Simulation summary

monoclinic F8 Sc2 Sr1 (C2/m) by r2SCAN meta-GGA → percentage lattice strain Δa/a at 1% volume dilatation 0.30, Δb/b (%) per 1% ΔV/V 0.32, axial strain ε_c (%) at a volume strain of 1% 0.35
orthorhombic Ge2 La1 Pt1 (Cmcm) by HSE06 hybrid DFT → DOS near E_F (about ±0.2 eV) 0.293 states/eV per atom
Sc2ZnSnO6 (R3), +2% uniaxial strain along [0001] by r2SCAN meta-GGA (remark: without LO-TO splitting) → highest-frequency Γ mode without LO–TO splitting 646 1/cm
rhombohedral La1 Rh1 Sr2 (R3m) by r2SCAN meta-GGA → avg. Bader vol. (Sr) 43.5 Å^3, avg. Bader vol. (La) 36.5 Å^3, avg. Bader vol. (Rh) 37.9 Å^3
monoclinic Ag2 Au3 Ba3 (P21/m), indium incorporated on the silver sublattice (InAg), 1 in 8 by rev-vdW-DF2 (remark: doubtful: it includes the strain energy of another functional's geometry) → ΔE_sub 0.0 eV
triclinic C10H21NO7Zn (P-1) by r2SCAN+rVV10 → per-atom electron population of the occupied C(2p) states 2.7, DOS-weighted average of E − E_VBM over occupied C 2p states -4.93 eV, per-atom electron population of the occupied O(2p) states 4.8, DOS-weighted average of E − E_VBM over occupied O 2p states -3.32 eV
cubic Nb1 O3 Pb1 (Pm-3m), neutral lead vacancy (VPb), 40-atom cell, from the pure elements by OFR2 (remark: doubtful: it includes the strain energy of another functional's geometry) → E_form -1.5 eV
Al0.8125Ga0.1875N/In0.0625Al0.0625Ga0.875N heterojunction on a (0001) GaN substrate by HSE06+SOC → barrier height for electrons going from Al0.8125Ga0.1875N to In0.0625Al0.0625Ga0.875N -1.126 eV, calculated energy gap of Al0.8125Ga0.1875N 4.669 eV, calculated energy gap of In0.0625Al0.0625Ga0.875N 3.071 eV
BaSrCu2Se2F2 (P4mm), O on F's site, in the growth that favours it most by r2SCAN with HSE06 band edges → defect formation energy at mid-gap -0.53 eV
tetragonal As2 La2 O2 Pd1 Zn1 (P-4m2), +0.8% biaxial strain in the (110) plane by DFT (PBEsol) → lowest optical phonon frequency at Γ (imaginary shown as negative) 56.87 1/cm
rhombohedral Al1 Au1 S2 (R-3m), p-type transport by r2SCAN+SOC → Seebeck coefficient S at T = 600 K and doping concentration 1e+18 cm⁻³ 748 μV K⁻¹, Seebeck coefficient S at T = 600 K and doping concentration 1e+19 cm⁻³ 550 μV K⁻¹, Seebeck coefficient S at T = 600 K and doping concentration 1e+20 cm⁻³ 354 μV K⁻¹, Seebeck coefficient S at T = 600 K and doping concentration 1e+21 cm⁻³ 179 μV K⁻¹
triclinic B2 Fe2 Y1 (P-1) by r2SCAN meta-GGA → per-atom electron population of the occupied Y(4d) states 2.1, centroid of the occupied Y 4d PDOS (E_F = 0) -2.64 eV, per-atom electron population of the occupied Fe(3d) states 6.7, centroid of the occupied Fe 3d PDOS (E_F = 0) -2.54 eV, per-atom electron population of the occupied B(2p) states 2.7, centroid of the occupied B 2p PDOS (E_F = 0) -3.58 eV
cubic In2 La6 N1 (Fm-3m) by r2SCAN meta-GGA → cohesive energy 4.37 eV per atom, calculated density 6.54 g/cc
rhombohedral lutetium(III) oxide (R-3c) by r2SCAN meta-GGA → frequency of the highest polar LO mode 609 1/cm
rhombohedral Dy3 Li4 Tb1 Te8 (R-3m) by r2SCAN+rVV10 → cell volume per atom 28 A^3/atom
orthorhombic P1 S4 Sc5 (Immm) by r2SCAN meta-GGA → interband imaginary permittivity ε″ at 3 eV 3.1, interband imaginary permittivity ε″ at 5 eV 6.1